First-principles data

Calculations on orthorhombic Ca$_{4}$BiNTe (space group #63) (T = 600 K) with r2SCAN+rVV10 yield a frequency below which heat is carried (50%) of 37 cm-1 and a frequency below which heat is carried (90%) of 224 cm-1.

With WC, we obtain for orthorhombic NiCo$_{2}$Sn$_{2}$ (space group #51) a net magnetic moment of 0.1 μB/atom.

Calculations on tetragonal Sr$_{2}$ScTaO$_{6}$ (space group #87) with DFT-r2SCAN yield a lowest optical phonon at the zone centre (negative if imaginary) of -46.58 cm⁻¹, a mean electronic relative permittivity of 4.297, a long-wavelength refractive index (mean over directions) of 2.073 and a birefringence (extraordinary less ordinary index) of 0.019.

With r2SCAN+rVV10, we obtain for a P6/mmm SrPd$_{5}$(10$\bar{1}$0)/R$\bar{3}$m KLaS$_{2}$(0001) stack (remark: this method failed a lab check: work of separation) a work of separation of 0.396 J/m².

Calculations on tetragonal MgPt$_{7}$Ge$_{2}$Bi$_{2}$ (space group #139) with DFT-r2SCAN yield a calculated band gap of 0.0 eV.

Calculations on the $\mathrm{V_{Ag}}$ defect in orthorhombic AgPS (space group #62) with DFT-HSE06 yield a transition level above valence band (0/-1) of 0.05 eV and a transition level below conduction band (0/-1) of 0.84 eV.

With DFT-r2SCAN, we obtain for orthorhombic AgAlS$_{2}$ (silver aluminium sulfide) (space group #33) (remark: signs depend on the cell's orientation) a piezoelectric strain coefficient (d15) of 9.4 pC/N, a piezoelectric strain coefficient (d24) of 8.5 pC/N, a piezoelectric strain coefficient (d31) of 3.7 pC/N, a piezoelectric strain coefficient (d32) of 2.8 pC/N and a piezoelectric strain coefficient (d33) of -5.7 pC/N.

With DFT-r2SCAN, we obtain for rhombohedral Y$_{3}$RhO$_{6}$ (space group #148) a bulk over shear modulus of 2.92, a longitudinal sound speed of 6.28 km/s, a transverse sound speed of 3.05 km/s, a mean sound speed of 3.42 km/s, a Debye temperature of 427 K and a minimum lattice thermal conductivity of 1.2 W/(m K).

Calculations on the $\mathrm{V_{N}}$ (q = 0) defect (next to 6 Cr) in trigonal Hf$_{4}$Cr$_{2}$CN$_{5}$ (space group #164) (supercell size: 48 atoms, reference: pure elements) with DFT-r2SCAN (remark: doubtful: it includes the strain energy of another functional's geometry) yield a formation energy of 2.2 eV.

With r2SCAN+rVV10, we obtain for C14 YOs$_{2}$ (space group #194) a net magnetic moment of 0.0 μB/atom.

With DFT-r2SCAN, we obtain for Y3Ag4AsS8 (space group R-3m) an electron density of states mass of 0.61 m_e, an effective density of conduction states at 300 K of 1.2e+19 per cm³, a distance to the next conduction band of 1.58 eV, a hole mass of 0.55 m_e, a hole density of states mass of 2.4 m_e and an effective density of valence states at 300 K of 9.5e+19 per cm³.

Calculations on Fm-3m Ag(100) on C2/m SrBi2O4(100) with r2SCAN+rVV10 (remark: this method failed a lab check: work of separation) yield a work of separation of 0.548 J/m².

With r2SCAN shifted to the HSE06 gap, we obtain for rhombohedral AlSiP (space group #160) a calculated onset above band gap of 0.88 eV, an onset of direct absorption at 10 per μm of 3.12 eV, a direct absorption at 589 nm of 0.00 per μm and an efficiency of an ideal solar cell 0.5 μm thick by direct absorption of 5.2 %.

With DFT-r2SCAN, we obtain for Rb2Zn2O3 (space group C2/m) a formation energy of -1.5 eV/atom.

Calculations on orthorhombic YSc$_{2}$N$_{3}$ (space group #63) with WC yield a calculated band gap of 0.4 eV.

With DFT-PBEsol, we obtain for the (100) surface of Zn2AlNO2 (space group Cmc21) (9.5 Å film) a surface energy of 0.9 J/m2.